Computed values

Calculations on BaMn2O3 (Cmmm) with DFT (PBEsol) (remark: another spin order may be lower) yield a net magnetic moment of 7.50 μB/formula unit.
With DFT-LDA, we obtain for Ti2WMn3 (P4/mmm) a net magnetic moment of 0.00 μB/formula unit.